DFT-r2SCAN predicts that In2 La3 O12 Sr2 Ta1 (space group P21/c, monoclinic) has a magnetic moment per atom of 0.00 μB per atom. r2SCAN+rVV10 with HSE06 band edges gives a N-on-S substitution (NS) in S3 Sb2 (space group C2/m, monoclinic) (Wyckoff 4i, x = 0.29, y = 0, z = 0.37, growth conditions giving the defect its lowest formation energy) (remark: further charges may be stable) a defect formation energy ΔH_D,q (q = +1, E_F = E_V) of 2.88 eV and a defect formation energy ΔH_D,q (q = -1, E_F = E_V) of 3.07 eV. DFT-r2SCAN gives Sr2ZnWO6 (space group P21/c) a calculated density of 6.91 g/cc, an energy above the convex hull of competing phases of -13 meV per atom and a cohesive energy (E_coh) of 5.70 eV atom⁻¹. DFT-r2SCAN gives Br5 Cs2 I1 K4 (space group Cmmm, orthorhombic) a cell volume per atom of 43.3 Å³/atom. AM05 predicts that Ta2Si (space group I4/mcm) has a density of states N(E) averaged over approximately E_F ± 0.2 eV of 0.549 states/eV per atom. DFT-r2SCAN gives lithium manganese antimonide (LiMnSb) (space group P4/nmm, tetragonal) a m_h* (ab plane) of 0.56 m0 and a hole effective mass along c of 3.2 m0. r2SCAN+rVV10 predicts that MgZnTe2 (space group P3m1) has a cell volume per atom of 30.8 Å³/atom. r2SCAN with spin–orbit coupling gives TaAs2 (space group C2/m) (remark: The undoped crystal's own electrons and holes change the coefficient by 10 μV/K or more up to 10²⁰ per cm³ at 300 K, up to 10²⁰ at 600 K and up to 10²¹ at 900 K, and the second set's often at heavier doping and lower temperature too. Those values, of which some even have their sign reversed, hang on the overlap, and on giving electrons and holes the same relaxation time. r2SCAN can close a real gap. HSE06 gives these bands no gap) an intrinsic σ/τ at 300 K of 20 ×10¹⁸ per Ω m s, an intrinsic σ/τ at 600 K of 27 ×10¹⁸ per Ω m s and an intrinsic σ/τ at 900 K of 35 ×10¹⁸ per Ω m s. DFT-r2SCAN gives cadmium magnesium zinc oxide (Cd2Mg3ZnO6) (space group P1, triclinic) a total (electronic + ionic) dielectric constant of 7.5. r2SCAN+rVV10 predicts that P6322 Ni3N(0001) on Fm-3m Cu(111), fit 2 has a work per unit area to separate the interface into two free surfaces of 3.91 J/m², a d_min (film–substrate) of 2.30 Å and a contact potential difference Φ(Ni3N) − Φ(Cu) of 0.385 eV. DFT-r2SCAN predicts that S2 Te1 Ti2 (space group P21/m, monoclinic) has a stiffness matrix element C46 of 6.6 GPa. DFT-r2SCAN gives intermetallic YAu8Zn2 (space group C2/m, monoclinic) an yttrium 4d occupation number per atom of 2.3, an Y 4d-band center vs. E_F (occupied states) of -3.45 eV, a gold 5d occupation number per atom of 9.7, an Au 5d-band center vs. E_F (occupied states) of -4.83 eV, a zinc 3d occupation number per atom of 10 and a Zn 3d-band center vs. E_F (occupied states) of -7.84 eV. r2SCAN+U gives calcium nickel oxide (Ca3Ni2O7) (space group Cmc21, orthorhombic) a magnetic moment per atom of 0.00 μB per atom. rev-vdW-DF2 gives Hf2 S1 Se5 Sn1 (space group P3m1, trigonal) (+0.8% axial strain in the [11-20] direction) an E_strain of 0.541 meV per atom and a uniaxial stress (+ tensile, − compressive) of 0.855 GPa. r2SCAN+rVV10 predicts that Mg2Ga2SeS4 (space group P-3m1) (at 300 K) has a median phonon MFP for thermal transport of 44 nm, a median heat-carrier speed of 2.6 km s⁻¹ and a median lifetime of heat-carrying phonons of 16 ps. DFT-r2SCAN predicts that a (001)-oriented Cu4 P2 Sb1 Sr1 surface (space group P4/mmm, tetragonal) (terminated by a half-occupied layer of Sr, with P beneath) has a vacuum work function of 1.61 eV. HSE12s predicts that Hf2N (space group P-3m1) has a lowest optical-branch frequency at the BZ center (negative for an imaginary mode) of 118.8 cm^-1. DFT-r2SCAN gives intermetallic MnCo3 (space group I4/mmm, tetragonal) a minimum Co–Co interatomic distance of 2.46 Å and a d_NN(Mn–Co) of 2.46 Å. a dielectric-dependent hybrid with spin–orbit coupling gives β-Al0.5In0.25Ga1.25O3/β-Al1.5In0.25Ga0.25O3, coherently strained to (010)-oriented β-Al0.75Ga1.25O3 (remark: this method failed a lab check: barrier for holes) an E_v(β-Al0.5In0.25Ga1.25O3) - E_v(β-Al1.5In0.25Ga0.25O3) of 0.322 eV. r2SCAN+DMFT at 600 K with U = 4.2 eV gives calcium molybdenum oxide (CaMo2O4) (space group Fd-3m, cubic) (u: 4.2, double counting: following, bands: r2scan, kelvin: 600) a magnetic-ion share of the DMFT DOS at the gap edge where that share is smaller (0 if gapless or if a wide band sets the gap) of 83 %. DFT-r2SCAN predicts that C1 F2 Gd1 Y1 (space group P3m1, trigonal) has an E above hull of 1 meV per atom, a cohesive energy (E_coh) of 6.15 eV atom⁻¹ and a calculated density of 6.52 g/cc. PET-MAD-S 1.6 (machine-learned potential) predicts that In7Ge5 (space group Pmm2) has an enthalpy of formation of 0.24 eV atom⁻¹. DFT-r2SCAN gives RhS2 (space group Pa-3) a shear modulus G of 47.4 GPa, an E-modulus of 127 GPa, a Poisson ratio of 0.34, a calculated density of 5.87 g/cc, a bulk modulus of 134 GPa and a universal anisotropy index (5G_V/G_R + K_V/K_R − 6) of 0.05. DFT-r2SCAN gives intermetallic BaIrAl2 (space group R-3m, rhombohedral) a d_NN(Ir–Al) of 2.54 Å and a d_NN(Ba–Al) of 3.48 Å. DFT-r2SCAN predicts that Hg5 S2 Te4 Zn1 (space group P3m1, trigonal) (+2% axial strain in the [1-100] direction) has an average transverse strain of -0.680 %. DFT-HSE06 gives the (110) surface of MnP4 (space group Cc) (ending in P over P, P, P and MnP2, from the bulk band edges) a VBM depth below vacuum of 5.84 eV. DFT-r2SCAN predicts that bismuth magnesium palladium oxide (Bi2MgPdO6) (space group P21/c, monoclinic) has a K/G of 1.52, a longitudinal speed of sound of 4.63 km s⁻¹, a shear sound velocity of 2.74 km s⁻¹, a mean sound speed of 3.04 km s⁻¹, a Debye characteristic temperature of 391 K and a minimum phonon thermal conductivity of 1.1 W/(m K). r2SCAN+rVV10 with HSE06 band edges predicts that cubic ZrN (100) on cubic CdTe (100) (remark: this method failed a lab check: a barrier's change between two metals on one substrate) has a Schottky barrier Φ_n of 0.06 eV and a Schottky barrier Φ_p of 1.23 eV. DFT-r2SCAN gives intermetallic CrNi4Ru (space group C2/m, monoclinic) a density of electronic states at ε_F of 1.11 per eV per atom. PBEsol+DMFT at 600 K with a fixed double counting, paramagnetic gives Mn1 O2 Ru3 Zn2 Zr6 (space group R-3m, rhombohedral) (double counting: fixed, bands: pbesol, kelvin: 600) a charge gap of the paramagnetic DMFT solution of 0.0 eV, a long-time local moment from DMFT of 2.38 Bohr magnetons and an equal-time local moment from DMFT of 2.96 Bohr magnetons. DFT-r2SCAN predicts that magnesium indium fluoride (MgIn2F4) (space group I4/mmm, tetragonal) has a cell volume per atom of 16.5 Å³/atom. r2SCAN+rVV10 predicts that barium bismuth arsenide (Ba2BiAs2) (space group Immm, orthorhombic) has a free-carrier plasma frequency of 3.92 eV, a root mean square (RMS) electron velocity on the Fermi surface of 7.32 ×10⁵ m/s, a bulk resistivity × electron mean free path of 25.4 ×10⁻¹⁶ Ω m², a smallest intraband plasma frequency of 0.99 eV, a largest intraband plasma frequency of 5.94 eV and a resistivity × MFP along the best axis of 11.8 ×10⁻¹⁶ Ω m².